At the PET-MAD-S 1.6 (machine-learned potential) level, Re in Im-3m, cubic shows an E − E_hcp of 272.3 meV/atom.